Computed values

compound; space group; system; method; electronic heat capacity coefficient γ [mJ/(mol K²)]
Ni2In2SnSb; P-4m2; on the lattice of Au2In2SnSb; PBEsol+DMFT; 10.524
Pt₅Pd₃; R-3m; -; PBEsol+DMFT; 40.200
TiAu5; Cmmm; at 10 GPa; PBEsol+DMFT; 20.346
W2CoAg4Cu; P4/mmm; -; PBEsol+DMFT; 20.456